Simulation summary

r2SCAN+D3(BJ)-ATM predicts that Zr₃NbC₂N₂ in P-6m2 has an energy of formation of -1.36 eV per atom.
r2SCAN+rVV10 predicts that Ba4Sb3 in I-43d has an absorption of a small sphere in water (400 to 700 nm) of 12 μm²/μm³ and an absorption of a small sphere in water (700 to 1350 nm) of 6.6 μm²/μm³.
r2SCAN+rVV10 gives BaAg₆Te₄ in Cm an energy above hull of 79 meV/atom, a cohesive energy of 3.22 eV/atom, a density of 7.25 g/cm³ and a formation energy with spin-orbit coupling of -0.376 eV/atom.
r2SCAN meta-GGA gives the ordered Hf₀.₅Ti₀.₅N (10-11) surface in R-3m (outermost layer N, subsurface Ti) a work function of 4.35 eV.
r2SCAN meta-GGA gives Sr₃Pt₂Si₄ in C2/m a unscreened plasma energy of free electrons of 3.88 eV, a least unscreened plasma energy over polarisations of 0.89 eV, a lowest plasmon of 13.31 eV, a sunlight absorbed by an opaque piece of 52 %, a daylight through a 10 nm film of 44 % and a width of hyperbolic range of 0.80 eV.
GGA-PBEsol predicts that LaPdCuZn in R3m (-2.4% biaxial strain in the (11-20) plane) (remark: doubtful) has an energy relative to the unstrained cell of 9.052 meV/atom.
r2SCAN meta-GGA predicts that lutetium nitride in Fm-3m has a mean phonon frequency of 292 cm-1, a Debye temperature of the mean phonon frequency of 560 K, a widest phonon gap of 0 cm-1, a zero point energy of 54.3 meV/atom and an isochoric specific heat at 298 K of 0.218 J/(g K).
GGA-PBEsol predicts that brownmillerite Sr₂In₂O₅ (+1.6% biaxial strain parallel to (100), zero out-of-plane strain) (remark: doubtful) has a hole mass (harmonic mean over directions) of 0.773 m_e.